DFT results

CsCo2PaO6 [Cmcm] | r2SCAN+U | conduction-band density-of-states effective mass: 10 m_e | electron effective density of states (Nc) at room temperature: 8e+20 cm⁻³ | separation between the lowest conduction band and the next one of the same spin: 0.00 eV | mh*: 2.2 m_e | m*_DOS,h: 4.3 m_e | effective density of states at the valence band edge at room temperature: 2.2e+20 cm⁻³
orthorhombic K2SbCl3F2 [P2_12_12_1] | r²SCAN | conduction-band density-of-states effective mass: 5.0 m_e | electron effective density of states (Nc) at room temperature: 2.8e+20 cm⁻³ | energy of the next conduction band above the lowest one: 0.00 eV | mh*: 3.4 m_e | m*_DOS,h: 5.4 m_e | effective density of states at the valence band edge at room temperature: 3.2e+20 cm⁻³
triclinic C13H11BrN2O [P-1] | r2SCAN+rVV10 | conduction-band density-of-states effective mass: 9.0 m_e | electron effective density of states (Nc) at room temperature: 6.8e+20 cm⁻³ | energy of the next conduction band above the lowest one: 0.02 eV | mh*: 5.4 m_e | m*_DOS,h: 4.3 m_e | effective density of states at the valence band edge at room temperature: 2.2e+20 cm⁻³
rhombohedral (H3O)Cl [R3m] | r2SCAN+rVV10 | conduction-band density-of-states effective mass: 0.42 m_e | electron effective density of states (Nc) at room temperature: 6.9e+18 cm⁻³ | energy of the next conduction band above the lowest one: 3.61 eV | mh*: 2.3 m_e | m*_DOS,h: 2.2 m_e | effective density of states at the valence band edge at room temperature: 8.4e+19 cm⁻³
CeTeO5 [C2/c] | r²SCAN | conduction-band density-of-states effective mass: 18 m_e | electron effective density of states (Nc) at room temperature: 1.9e+21 cm⁻³ | energy of the next conduction band above the lowest one: 0.00 eV | mh*: 2.1 m_e | m*_DOS,h: 2.2 m_e | effective density of states at the valence band edge at room temperature: 8.3e+19 cm⁻³
triclinic C22H26Br2N2O2 [P-1] | r2SCAN+rVV10 | conduction-band density-of-states effective mass: 5.8 m_e | electron effective density of states (Nc) at room temperature: 3.5e+20 cm⁻³ | energy of the next conduction band above the lowest one: 0.12 eV | mh*: 15 m_e | m*_DOS,h: 10 m_e | effective density of states at the valence band edge at room temperature: 8.3e+20 cm⁻³
rhombohedral RbNa2Ag3As2 [R-3m] | r2SCAN+rVV10 | conduction-band density-of-states effective mass: 0.43 m_e | electron effective density of states (Nc) at room temperature: 7.1e+18 cm⁻³ | energy of the next conduction band above the lowest one: 0.76 eV | mh*: 0.43 m_e | m*_DOS,h: 0.72 m_e | effective density of states at the valence band edge at room temperature: 1.5e+19 cm⁻³
monoclinic BaSnS2 [P2_1/m] | r2SCAN+rVV10 | conduction-band density-of-states effective mass: 1.3 m_e | electron effective density of states (Nc) at room temperature: 3.9e+19 cm⁻³ | energy of the next conduction band above the lowest one: 0.18 eV | mh*: 0.95 m_e | m*_DOS,h: 1.9 m_e | effective density of states at the valence band edge at room temperature: 6.5e+19 cm⁻³
triclinic CuPdO3 [P-1] | r²SCAN | conduction-band density-of-states effective mass: 7.2 m_e | electron effective density of states (Nc) at room temperature: 4.8e+20 cm⁻³ | separation between the lowest conduction band and the next one of the same spin: 0.53 eV | mh*: 2.5 m_e | m*_DOS,h: 5.1 m_e | effective density of states at the valence band edge at room temperature: 2.9e+20 cm⁻³
monoclinic K2NaIn3Cl6 [C2/m] | r2SCAN+rVV10 | conduction-band density-of-states effective mass: 1.4 m_e | electron effective density of states (Nc) at room temperature: 4e+19 cm⁻³ | energy of the next conduction band above the lowest one: 0.12 eV | mh*: 3.6 m_e | m*_DOS,h: 3.3 m_e | effective density of states at the valence band edge at room temperature: 1.5e+20 cm⁻³
monoclinic Tl2Ni(CN)4 [P2_1/c] | r²SCAN | conduction-band density-of-states effective mass: 3.4 m_e | electron effective density of states (Nc) at room temperature: 1.6e+20 cm⁻³ | energy of the next conduction band above the lowest one: 0.00 eV | mh*: 4.1 m_e | m*_DOS,h: 4.0 m_e | effective density of states at the valence band edge at room temperature: 2e+20 cm⁻³
ScInS2 [R3m] | r²SCAN | conduction-band density-of-states effective mass: 1.3 m_e | electron effective density of states (Nc) at room temperature: 3.8e+19 cm⁻³ | energy of the next conduction band above the lowest one: 0.78 eV | mh*: 0.34 m_e | m*_DOS,h: 0.45 m_e | effective density of states at the valence band edge at room temperature: 7.7e+18 cm⁻³
letovicite (N3H13S2O8) | r2SCAN+rVV10 | conduction-band density-of-states effective mass: 0.52 m_e | electron effective density of states (Nc) at room temperature: 9.3e+18 cm⁻³ | energy of the next conduction band above the lowest one: 1.44 eV | mh*: 28 m_e | m*_DOS,h: 20 m_e | effective density of states at the valence band edge at room temperature: 2.3e+21 cm⁻³
CuInCr4Se8 [F-43m] | r²SCAN | conduction-band density-of-states effective mass: 0.074 m_e | electron effective density of states (Nc) at room temperature: 5.1e+17 cm⁻³ | separation between the lowest conduction band and the next one of the same spin: 1.23 eV | ΔE from CBM to opposite-spin CBM: 0.47 eV | mh*: 2.6 m_e | m*_DOS,h: 3.8 m_e
orthorhombic rhenium dioxide | r²SCAN | conduction-band density-of-states effective mass: 1.4 m_e | electron effective density of states (Nc) at room temperature: 3.9e+19 cm⁻³ | separation between the lowest conduction band and the next one of the same spin: 0.88 eV | mh*: 1.1 m_e | m*_DOS,h: 4.5 m_e | effective density of states at the valence band edge at room temperature: 2.4e+20 cm⁻³
CaAgPaS4 [Imma] | r2SCAN+rVV10 | conduction-band density-of-states effective mass: 6.5 m_e | electron effective density of states (Nc) at room temperature: 4.1e+20 cm⁻³ | energy of the next conduction band above the lowest one: 0.05 eV | mh*: 3.0 m_e | m*_DOS,h: 4.8 m_e | effective density of states at the valence band edge at room temperature: 2.6e+20 cm⁻³